First-principles data

Task: estimate the r2SCAN+U+rVV10 and HSE06 result for MnZrF6·5H2O (C2).
Answer: strongest infrared line 3304 cm-1, strongest infrared line's intensity 3228 km/mol, total infrared intensity 19727 km/mol and highest polar longitudinal frequency 3682 cm-1

Q: What does HSE06 give for Mn3Nb2Sc (P4/mmm) (pressure: 2 GPa) (remark: doubtful: the run may have ended in a false, metastable or unconverged electronic or spin state)?
A: The magnetic moment is 0.57 μB per atom.

Q: What does r²SCAN give for Ba7GeN6 (Pbcn)?
A: The energy above hull is 27 meV/atom, the cohesive energy is 3.99 eV/atom and the density is 6.02 g/cm³.

Task: estimate the r²SCAN result for Nb3C2S (P63/mmc).
Answer: interband ε2 (3 eV) 9.4 and interband ε2 (5 eV) 9.3

Task: estimate the r²SCAN result for 19H-SiC.
Answer: powder d 5.97 pm/V, largest d with pump and harmonic polarised alike 9.62 pm/V and Miller ratio 0.034 pm/V

Q: What does r²SCAN give for Y2PdS (Cmcm)?
A: The unscreened plasma energy of free electrons is 3.64 eV, the least unscreened plasma energy over polarisations is 1.74 eV, the lowest plasmon is 12.31 eV, the plasmonic quality −ε1/ε2 at 633 nm is 0.07, the sunlight absorbed by an opaque piece is 49 % and the daylight through a 10 nm film is 44 %.

Q: What does r²SCAN give for CrTiC (P-62m)?
A: The states at the Fermi level per eV per atom of its element (Ti 3d) is 0.25, the states at the Fermi level per eV per atom of its element (Cr 3d) is 0.33 and the states at the Fermi level per eV per atom of its element (C 2p) is 0.049.

Task: estimate the HSE12s result for Zr3S4Te2 (P3m1) ((0001)-plane biaxial strain: -3%).
Answer: density of states within about 0.2 eV of the Fermi level 0.221 states/eV per atom

Task: estimate the r²SCAN result for AgSrF6 (P-1) (remark: without LO-TO splitting).
Answer: highest zone-center phonon 575 cm⁻¹

Q: What does r²SCAN give for Hf2TaRh5 (Pbam)?
A: The mean interband ε2 from 800 to 2500 nm is 43.

Task: estimate the r²SCAN result for SnCuRuNb (F-43m) (remark: elastically unstable).
Answer: elastic constant (C11) 190 GPa, elastic constant (C12) 196 GPa and elastic constant (C44) 70.3 GPa

Task: estimate the r²SCAN result for Al4Zn4CdMg3Na4S16 (I-4).
Answer: formation energy -1.28 eV per atom

Q: What does r2SCAN-L give for V_Au^0 in AgAuMg2 (P4/mmm) (pure-element reservoirs, 32-atom supercell) (remark: doubtful: it includes the strain energy of another functional's geometry)?
A: The formation energy is 1.25 eV.

Q: What does r²SCAN give for the (0 0 1) facet of HgMgO2 (C2/c) (d_slab = 8.0 Å)?
A: The surface ionization energy is 5.97 eV.

Q: What does r²SCAN give for Pd4Sr2Ge3Sb (P-4m2)?
A: The states at the Fermi level per eV per atom of its element (Sr 4d) is 0.37, the states at the Fermi level per eV per atom of its element (Pd 4d) is 0.28, the states at the Fermi level per eV per atom of its element (Ge 4s) is 0.063, the states at the Fermi level per eV per atom of its element (Ge 4p) is 0.56, the states at the Fermi level per eV per atom of its element (Sb 5s) is 0.043 and the states at the Fermi level per eV per atom of its element (Sb 5p) is 0.39.

Task: estimate the r²SCAN result for Zn2Pt9Rh (P4/mmm).
Answer: mean Bader basin volume (Rh) 13.3 Å³, mean Bader basin volume (Pt) 16.1 Å³ and mean Bader basin volume (Zn) 9.7 Å³